DFT-r2SCAN run on YScZnAl (No. 216), neutral V_{Zn} center, Zn-rich finished: formation enthalpy = 1.39 eV